DFT results

formula  space group  functional  remark  result
hexagonal Mn4ZnGaC2  P-6m2  DFT (r2SCAN)  other calculations of this phase find no net moment  total spin moment 9.68 μB per formula unit
tetragonal CuZn4O5  I-4  r2SCAN+U  the magnetic order is undecided  total magnetic moment 1.0 μB per formula unit
NbVNi6  Pmm2  DFT (r2SCAN)  -  net moment per formula unit 0.00 μB
monoclinic GdCd4O(BO3)3  Cm  optB88-vdW  -  total magnetic moment 7.00 μB/formula unit
rhombohedral SnVS2  R-3m  DFT (r2SCAN)  -  net moment per formula unit 0.00 μB
cubic YTiPdCu  F-43m  r2SCAN+D3(BJ)-ATM  another spin order may be lower  magnetic moment 1.78 μB per formula unit
orthorhombic CsErZnTe3  Cmcm  DFT (r2SCAN)  4f moments left out  magnetic moment 0.00 μB per formula unit
hexagonal GdCl3  P6_3/m  DFT (r2SCAN)  -  magnetic moment 7.0 μB/formula unit
orthorhombic KAu3GeS4  Pbca  DFT (r2SCAN)  -  net magnetic moment per f.u. 0.00 μB
trigonal MnFe3Al2  P-3m1  DFT-PBEsol  doubtful; another spin order may be lower  magnetic moment 1.29 μB per formula unit
orthorhombic TlMoO2(PO4)  Fddd  DFT (r2SCAN)  -  magnetic moment 0.00 μB per formula unit
ZrNb4  C2/m  DFT (r2SCAN)  -  total spin moment per formula unit 0.00 μB
alpha-BeCl2  Ibam  r2SCAN+rVV10  -  total spin moment per formula unit 0.00 μB
tetragonal Dy5Pd2Tl  I4/mcm  DFT (r2SCAN)  4f moments left out; the magnetic order is undecided  total magnetic moment per formula unit 0.71 μB
orthorhombic NiVTe2  Pmna  DFT (LDA)  -  total spin moment 0.00 μB per formula unit
trigonal Pd5Ni  P-3m1  DFT-PBE  -  total spin moment 2.33 μB/formula unit
monoclinic LuBi3O6  P2_1/c  DFT (r2SCAN)  -  magnetic moment 0.00 μB per formula unit
monoclinic ZrTi4N6  C2/m  DFT (r2SCAN)  -  magnetic moment 0.00 μB per formula unit
hexagonal ScRh3Si2  P6/mmm  DFT-PBE  -  magnetic moment 0.00 μB/formula unit
rhombohedral CsBeBr3  R3m  r2SCAN+rVV10  -  magnetic moment per formula unit 0.00 μB
InAlP2  Pna21  DFT (r2SCAN)  -  magnetic moment 0.00 μB per formula unit
VHfS3Se  P3m1  DFT (LDA)  another spin order may be lower  net moment per formula unit 0.83 μB
VTlF2  R-3m  DFT (r2SCAN)  other calculations of this phase find no net moment  net moment per formula unit 3.00 μB
triclinic Cu3Si3B2  P1  DFT (r2SCAN)  -  net magnetic moment per f.u. 0.00 μB